Simulation summary

TiAl(101) on HfO2(110) (polar orthorhombic hafnia structure)
functional: r2SCAN+rVV10
remark: this method failed a lab check: a work of adhesion's change between two substrates
separation work: 1.93 J/m^2
work of adhesion (capped at twice the metal surface energy): 1.93 J/m^2
Young–Dupré contact angle: 93.3 deg